DFT results

[r2SCAN meta-GGA] Nb3Al2C [P4_132, No. 213]: plasma energy ħω_p = 2.11 eV, RMS Fermi velocity = 2.98 ×10⁵ m/s, ρλ = 34.8 ×10⁻¹⁶ Ω m²
[r2SCAN meta-GGA] EuMgPb2 [P4/mmm, No. 123]: plasma energy ħω_p = 4.61 eV, RMS Fermi velocity = 6.86 ×10⁵ m/s, ρλ = 16.8 ×10⁻¹⁶ Ω m², minimum unscreened plasma frequency = 4.53 eV, largest intraband plasma frequency = 4.76 eV, ρλ along the most favorable axis = 15.4 ×10⁻¹⁶ Ω m²
[r2SCAN meta-GGA] YSc2 [R-3m, No. 166]: plasma energy ħω_p = 2.45 eV, RMS Fermi velocity = 2.80 ×10⁵ m/s, ρλ = 23.3 ×10⁻¹⁶ Ω m², minimum unscreened plasma frequency = 1.37 eV, largest intraband plasma frequency = 2.84 eV, ρλ along the most favorable axis = 17.4 ×10⁻¹⁶ Ω m²
[r2SCAN+rVV10] Ra6S5 [C2/m, No. 12]: plasma energy ħω_p = 0.89 eV, RMS Fermi velocity = 1.86 ×10⁵ m/s, ρλ = 128 ×10⁻¹⁶ Ω m², minimum unscreened plasma frequency = 0.82 eV, largest intraband plasma frequency = 0.99 eV, ρλ along the most favorable axis = 96.5 ×10⁻¹⁶ Ω m²
[r2SCAN meta-GGA] Y2Mg3Fe2 [Cmmm, No. 65]: plasma energy ħω_p = 3.23 eV, RMS Fermi velocity = 3.85 ×10⁵ m/s, ρλ = 20.2 ×10⁻¹⁶ Ω m², minimum unscreened plasma frequency = 2.03 eV, largest intraband plasma frequency = 3.84 eV, ρλ along the most favorable axis = 14.3 ×10⁻¹⁶ Ω m²
[r2SCAN+rVV10] La3GaP [C2/m]: plasma energy ħω_p = 1.38 eV, RMS Fermi velocity = 1.77 ×10⁵ m/s, ρλ = 49.5 ×10⁻¹⁶ Ω m², minimum unscreened plasma frequency = 0.97 eV, largest intraband plasma frequency = 1.93 eV, ρλ along the most favorable axis = 27.0 ×10⁻¹⁶ Ω m²
[r2SCAN meta-GGA] WMoCr14 [P4/mmm, No. 123]: plasma energy ħω_p = 2.33 eV, RMS Fermi velocity = 4.19 ×10⁵ m/s, ρλ = 41.4 ×10⁻¹⁶ Ω m², minimum unscreened plasma frequency = 2.30 eV, largest intraband plasma frequency = 2.34 eV, ρλ along the most favorable axis = 40.5 ×10⁻¹⁶ Ω m²
[r2SCAN+rVV10] Sr2PdSb3 [Pmm2]: plasma energy ħω_p = 2.93 eV, RMS Fermi velocity = 5.59 ×10⁵ m/s, ρλ = 33.4 ×10⁻¹⁶ Ω m², minimum unscreened plasma frequency = 2.80 eV, largest intraband plasma frequency = 3.09 eV, ρλ along the most favorable axis = 30.5 ×10⁻¹⁶ Ω m²
[r2SCAN meta-GGA] SrPdPt2Ga2 [P-3m1, No. 164]: plasma energy ħω_p = 5.72 eV, RMS Fermi velocity = 7.76 ×10⁵ m/s, ρλ = 12.4 ×10⁻¹⁶ Ω m², minimum unscreened plasma frequency = 3.98 eV, largest intraband plasma frequency = 6.42 eV, ρλ along the most favorable axis = 10.2 ×10⁻¹⁶ Ω m²
[r2SCAN meta-GGA] Mg3Rh3In2 [Pmmm, No. 47]: plasma energy ħω_p = 4.46 eV, RMS Fermi velocity = 6.45 ×10⁵ m/s, ρλ = 17.0 ×10⁻¹⁶ Ω m², minimum unscreened plasma frequency = 3.67 eV, largest intraband plasma frequency = 4.87 eV, ρλ along the most favorable axis = 14.4 ×10⁻¹⁶ Ω m²
[r2SCAN meta-GGA] LiTi2CoIr2Al2 [P-4m2, No. 115]: plasma energy ħω_p = 3.01 eV, RMS Fermi velocity = 2.82 ×10⁵ m/s, ρλ = 16.2 ×10⁻¹⁶ Ω m², minimum unscreened plasma frequency = 2.68 eV, largest intraband plasma frequency = 3.16 eV, ρλ along the most favorable axis = 14.4 ×10⁻¹⁶ Ω m²
[r2SCAN meta-GGA] GdCo3Ga2 [P6/mmm, No. 191]: plasma energy ħω_p = 3.36 eV, RMS Fermi velocity = 3.16 ×10⁵ m/s, ρλ = 17.2 ×10⁻¹⁶ Ω m², minimum unscreened plasma frequency = 2.26 eV, largest intraband plasma frequency = 4.87 eV, ρλ along the most favorable axis = 9.25 ×10⁻¹⁶ Ω m²
[r2SCAN meta-GGA] SrAg2SnSi [I4mm, No. 107]: plasma energy ħω_p = 5.34 eV, RMS Fermi velocity = 9.14 ×10⁵ m/s, ρλ = 16.0 ×10⁻¹⁶ Ω m², minimum unscreened plasma frequency = 4.90 eV, largest intraband plasma frequency = 6.12 eV, ρλ along the most favorable axis = 12.6 ×10⁻¹⁶ Ω m²
[r2SCAN meta-GGA] Hf2Pd4ZnAl [P-3m1, No. 164]: plasma energy ħω_p = 4.77 eV, RMS Fermi velocity = 5.03 ×10⁵ m/s, ρλ = 11.7 ×10⁻¹⁶ Ω m², minimum unscreened plasma frequency = 4.03 eV, largest intraband plasma frequency = 5.10 eV, ρλ along the most favorable axis = 10.5 ×10⁻¹⁶ Ω m²
[r2SCAN meta-GGA] LaAlSn2 [P4/mmm, No. 123]: plasma energy ħω_p = 5.80 eV, RMS Fermi velocity = 8.65 ×10⁵ m/s, ρλ = 13.7 ×10⁻¹⁶ Ω m², minimum unscreened plasma frequency = 5.65 eV, largest intraband plasma frequency = 5.88 eV, ρλ along the most favorable axis = 13.6 ×10⁻¹⁶ Ω m²
[r2SCAN meta-GGA] Ho2Ni2Al [Immm, No. 71]: plasma energy ħω_p = 3.94 eV, RMS Fermi velocity = 4.45 ×10⁵ m/s, ρλ = 15.0 ×10⁻¹⁶ Ω m², minimum unscreened plasma frequency = 2.71 eV, largest intraband plasma frequency = 5.00 eV, ρλ along the most favorable axis = 10.7 ×10⁻¹⁶ Ω m²
[r2SCAN meta-GGA] BaRhGa2 [Cmcm]: plasma energy ħω_p = 3.80 eV, RMS Fermi velocity = 5.09 ×10⁵ m/s, ρλ = 19.1 ×10⁻¹⁶ Ω m², minimum unscreened plasma frequency = 2.65 eV, largest intraband plasma frequency = 4.41 eV, ρλ along the most favorable axis = 16.0 ×10⁻¹⁶ Ω m²
[r2SCAN meta-GGA] IrPd2Zn3Ga3 [P-62m, No. 189]: plasma energy ħω_p = 4.77 eV, RMS Fermi velocity = 6.74 ×10⁵ m/s, ρλ = 16.0 ×10⁻¹⁶ Ω m², minimum unscreened plasma frequency = 4.13 eV, largest intraband plasma frequency = 5.06 eV, ρλ along the most favorable axis = 15.2 ×10⁻¹⁶ Ω m²
[r2SCAN meta-GGA] NiHg4 [Im-3m, No. 229]: plasma energy ħω_p = 3.85 eV, RMS Fermi velocity = 7.29 ×10⁵ m/s, ρλ = 25.0 ×10⁻¹⁶ Ω m²
[r2SCAN meta-GGA] Tl3Pb4 [I4/mmm]: plasma energy ħω_p = 6.75 eV, RMS Fermi velocity = 11.0 ×10⁵ m/s, ρλ = 12.5 ×10⁻¹⁶ Ω m², minimum unscreened plasma frequency = 5.96 eV, largest intraband plasma frequency = 7.11 eV, ρλ along the most favorable axis = 11.1 ×10⁻¹⁶ Ω m²
[r2SCAN meta-GGA] Sc7C5 [C2/m, No. 12]: plasma energy ħω_p = 1.84 eV, RMS Fermi velocity = 2.16 ×10⁵ m/s, ρλ = 34.1 ×10⁻¹⁶ Ω m², minimum unscreened plasma frequency = 1.39 eV, largest intraband plasma frequency = 2.31 eV, ρλ along the most favorable axis = 23.5 ×10⁻¹⁶ Ω m²
[r2SCAN meta-GGA] Sr3PtAl3Ge2 [P-62m, No. 189]: plasma energy ħω_p = 2.88 eV, RMS Fermi velocity = 4.43 ×10⁵ m/s, ρλ = 29.3 ×10⁻¹⁶ Ω m², minimum unscreened plasma frequency = 2.17 eV, largest intraband plasma frequency = 3.17 eV, ρλ along the most favorable axis = 24.1 ×10⁻¹⁶ Ω m²
[r2SCAN meta-GGA] Pd3Ag [Imm2, No. 44]: plasma energy ħω_p = 5.00 eV, RMS Fermi velocity = 3.75 ×10⁵ m/s, ρλ = 9.18 ×10⁻¹⁶ Ω m², minimum unscreened plasma frequency = 4.61 eV, largest intraband plasma frequency = 5.65 eV, ρλ along the most favorable axis = 7.07 ×10⁻¹⁶ Ω m²
[r2SCAN+rVV10] RuSb2Te [Immm, No. 71]: plasma energy ħω_p = 0.80 eV, RMS Fermi velocity = 3.41 ×10⁵ m/s, ρλ = 289 ×10⁻¹⁶ Ω m², minimum unscreened plasma frequency = 0.71 eV, largest intraband plasma frequency = 0.90 eV, ρλ along the most favorable axis = 229 ×10⁻¹⁶ Ω m²
[r2SCAN meta-GGA] LaHfGe3 [P6_3/mmc, No. 194]: plasma energy ħω_p = 3.17 eV, RMS Fermi velocity = 6.25 ×10⁵ m/s, ρλ = 32.0 ×10⁻¹⁶ Ω m², minimum unscreened plasma frequency = 3.04 eV, largest intraband plasma frequency = 3.23 eV, ρλ along the most favorable axis = 31.7 ×10⁻¹⁶ Ω m²
[r2SCAN meta-GGA] beta-LiPb [Pm-3m, No. 221]: plasma energy ħω_p = 9.80 eV, RMS Fermi velocity = 15.9 ×10⁵ m/s, ρλ = 8.28 ×10⁻¹⁶ Ω m²
[r2SCAN meta-GGA] Ca3MnTa3N8 [R-3m, No. 166]: plasma energy ħω_p = 2.69 eV, RMS Fermi velocity = 4.51 ×10⁵ m/s, ρλ = 32.4 ×10⁻¹⁶ Ω m², minimum unscreened plasma frequency = 1.81 eV, largest intraband plasma frequency = 3.04 eV, ρλ along the most favorable axis = 26.0 ×10⁻¹⁶ Ω m²
[r2SCAN meta-GGA] Ca2ZnGe3 [P6_3/mmc, No. 194]: plasma energy ħω_p = 1.47 eV, RMS Fermi velocity = 4.04 ×10⁵ m/s, ρλ = 99.2 ×10⁻¹⁶ Ω m², minimum unscreened plasma frequency = 1.07 eV, largest intraband plasma frequency = 1.63 eV, ρλ along the most favorable axis = 81.6 ×10⁻¹⁶ Ω m²
[r2SCAN meta-GGA] Y3IrAl3SnGe [P-6, No. 174]: plasma energy ħω_p = 2.86 eV, RMS Fermi velocity = 5.18 ×10⁵ m/s, ρλ = 32.1 ×10⁻¹⁶ Ω m², minimum unscreened plasma frequency = 2.69 eV, largest intraband plasma frequency = 3.16 eV, ρλ along the most favorable axis = 23.6 ×10⁻¹⁶ Ω m²
[r2SCAN meta-GGA] SrAg2Sn2 [I4/mmm, No. 139]: plasma energy ħω_p = 5.43 eV, RMS Fermi velocity = 9.56 ×10⁵ m/s, ρλ = 16.1 ×10⁻¹⁶ Ω m², minimum unscreened plasma frequency = 4.88 eV, largest intraband plasma frequency = 6.40 eV, ρλ along the most favorable axis = 12.2 ×10⁻¹⁶ Ω m²
[r2SCAN meta-GGA] Ni9AlSi2 [P4/mmm, No. 123]: plasma energy ħω_p = 2.24 eV, RMS Fermi velocity = 1.77 ×10⁵ m/s, ρλ = 21.2 ×10⁻¹⁶ Ω m², minimum unscreened plasma frequency = 2.04 eV, largest intraband plasma frequency = 2.33 eV, ρλ along the most favorable axis = 19.6 ×10⁻¹⁶ Ω m²
[r2SCAN meta-GGA] BaSrLa2 [P4mm, No. 99]: plasma energy ħω_p = 1.78 eV, RMS Fermi velocity = 2.46 ×10⁵ m/s, ρλ = 41.1 ×10⁻¹⁶ Ω m², minimum unscreened plasma frequency = 1.39 eV, largest intraband plasma frequency = 1.94 eV, ρλ along the most favorable axis = 35.0 ×10⁻¹⁶ Ω m²